PBEsol gives Sc5AsSe4 (Immm) a net magnetization of 0.00 Bohr magnetons per atom.
r2SCAN gives LaRhSi2 (R-3m) a bare Drude plasma energy of 3.77 eV, a minimum principal-axis bare plasma energy ħω_p,min of 2.77 eV, a first (lowest) plasmon energy of 15.48 eV, a percentage of solar radiation absorbed by an opaque slab of 49 %, a T_lum (film thickness 10 nm) of 38 % and a spectral width of the hyperbolic regime of 0.00 eV.
r2SCAN+rVV10 predicts that V(SO4)F3 (Pbcn) has a mean Bader atomic volume of vanadium of 6.1 Å3, a mean Bader atomic volume of sulfur of 3.8 Å3, a mean Bader atomic volume of oxygen of 15.9 Å3 and a mean Bader atomic volume of fluorine of 14.8 Å3.
r2SCAN gives Au6Zn8Ga (R-3) a reflectivity (450 nm) of 62 %, a reflectivity (550 nm) of 63 %, a reflectivity (633 nm) of 66 % and a reflectivity (650 nm) of 66 %.
r2SCAN + spin-orbit coupling gives C16H13ClN2S (P-1) an energy separation of the spin-split valence bands of 0.00 meV, a spin-splitting coefficient α_VB of 0.00 eV Å, a conduction-electron spin splitting of 0.00 meV and a linear spin-splitting coefficient of the conduction band of 0.00 eV Å.
LDA gives tellurium disulfide (TeS2) (R-3m) ((0001)-plane biaxial strain: -3%) a lowest q = 0 optical phonon frequency ν_opt (minus sign if imaginary) of 124.2 1/cm.
r2SCAN shifted to the HSE06 gap gives K4AgF5 (I4/m) a photon energy at which the direct absorption coefficient reaches 1 μm⁻¹ of 5.68 eV, a theoretical absorption onset energy minus bandgap of 0.89 eV, a photon energy at which the direct absorption coefficient reaches 10 μm⁻¹ of 7.64 eV, an optical absorption coefficient for vertical transitions at a wavelength of 589 nm of 0.00 per μm and an ideal solar cell efficiency for a 0.5 μm thick absorber with direct absorption only of 0.0 %.
r2SCAN+rVV10 gives Cs2CeNdS4 (P-3m1) a 3p-projected electron count per S site in the occupied bands of 4.9 and an occupied S 3p band center relative to the valence band maximum of -3.07 eV.
HSE06 + spin-orbit coupling gives hole carriers in BaSrSn (Pnma) a maximum S²σ/τ at 300 K of 6.2 ×10¹⁰ W/(m K² s), a maximum S²σ/τ at 600 K of 12 ×10¹⁰ W/(m K² s) and a maximum S²σ/τ at 900 K of 15 ×10¹⁰ W/(m K² s).
DD-r2SCANH with spin-orbit coupling gives RbLi2I2Br (P-4m2) a theoretical bandgap energy of 6.25 eV.
HSE06 predicts that nitrogen incorporated on the oxygen sublattice (N(O)) in cassiterite (tin dioxide) (remark: further charges may be stable) has an emission bandwidth at 300 K for hole capture by a center of charge -1 of 0.64 eV.
r2SCAN+rVV10 with HSE06 band edges gives MoTeS/WSSe bilayer a conduction band step from WSSe to MoTeS of -1.36 eV.
r2SCAN shifted to the HSE06 gap predicts that Na2Mn2GeS6 (C2/m) has a principal index of refraction at λ = 589 nm with vibration direction 30° from c of 2.24, a refractive index at 589 nm for light polarized at 49° to a of 2.73 and a refractive index along the b axis at 589 nm of 3.21.
r2SCAN predicts that SnSi2O5(010) surface (Pnna) has a surface energy σ of 0.25 J/m2.
DD-r2SCANH gives C4H4O2 (P2_1) (external pressure of 1 GPa) a theoretical bandgap energy of 6.98 eV.
PET-MAD-S 1.6 (machine-learned potential) gives ScIrPtSn (I-4m2) a C44 of 66.23 GPa, a Poisson's ratio (Voigt–Reuss–Hill average) of 0.327, an isotropic aggregate V_P of 4.314 km/s, a v_t (polycrystal) of 2.188 km/s and a Debye temperature from elastic constants of 284.2 K.